We ran r2SCAN meta-GGA on AuCrTe₂ (R3̄m) and found that its net moment is 0.00 μB per atom.

When LiFeS₂ (I4̄2d) is calculated with r2SCAN meta-GGA, the net moment is 0.00 μB per atom.